Calculated properties

Crystal & Symmetry & Functional & Result \\
\hline
La6In2GaGe & F222 & PBEsol & volume of the unit cell 1148 Å³; number of formula units Z 4; volume per atom 28.69 Å³ \\
HfZrGe2O8 & Pmmm & PET-OMat-S (machine-learned potential) & volume of the unit cell 138.2 Å³; number of formula units Z 1 \\
ZrV2Mo3 & P2/m & SevenNet-0 (machine-learned potential) & volume of the unit cell 96.42 Å³; number of atoms in the cell 6; volume per atom 16.07 Å³ \\
GeSiC & P-3m1 & rev-vdW-DF2 & volume of the unit cell 89.99 Å³; number of atoms in the cell 6; volume per atom 15.00 Å³ \\
K3OI & Pm-3m & TM & volume of the unit cell (Z = 1) 146.4 Å³ \\
BaPt2Cu3 & P6/mmm & r2SCAN & volume of the unit cell (Z = 1) 107.3 Å³ \\
MnRu3Al2 & Cmmm & r2SCAN & volume of the unit cell 159.1 Å³; number of atoms in the cell 12 \\
Sm4O4S3 & Amm2 & r2SCAN & volume of the unit cell (Z = 2) 398.6 Å³ \\
InB3N2P2 & P2_1/m & PET-MAD-S 1.6+D3(BJ) (machine-learned potential) & volume of the unit cell (Z = 2) 223.6 Å³; volume per atom 13.98 Å³ \\
Cd2HgTe3 & I-4m2 & PET-OMAD-S+D3(BJ) (machine-learned potential) & volume of the unit cell 397.2 Å³; number of formula units Z 2; volume per atom 33.10 Å³ \\
Y2Ni2Cu & Immm & HSE06 & volume of the unit cell 180.4 Å³; number of formula units Z 2 \\
nickel monogermanide & C2/m & BEEF-vdW & volume of the unit cell (16 atoms) 222.9 Å³ \\